formula & space group & case & method & result \\
\hline
IrLaAsF & P4/nmm, #129 & - & r2SCAN & energy above hull (E$_{hull}$) 50 meV/atom; cohesive energy 5.84 eV atom⁻¹; total density of states (TDOS) at E$_{F}$ 0.14 per eV per atom; band-structure Sommerfeld coefficient γ$_{band}$ 1.28 mJ/(mol K²); density 9.90 g/cm3; formation energy per atom including spin-orbit coupling -2.127 eV atom⁻¹ \\
GaAl$_{2}$Ni$_{3}$Zr$_{3}$ & Amm2, #38 & - & PBEsol+DMFT & electronic specific heat coefficient 11.727 mJ/(mol K²) \\
Pb$_{4}$Fe & P4/mcc, #124 & lattice fixed to that of FeSn$_{4}$ & PBEsol+DMFT & electronic specific heat coefficient 9.935 mJ/(mol K²) \\
NbTiMg & Cmme, #67 & - & r2SCAN & energy above hull (E$_{hull}$) 46 meV/atom; cohesive energy 4.23 eV atom⁻¹; total density of states (TDOS) at E$_{F}$ 0.88 per eV per atom; band-structure Sommerfeld coefficient γ$_{band}$ 6.21 mJ/(mol K²); density 4.82 g/cm3 \\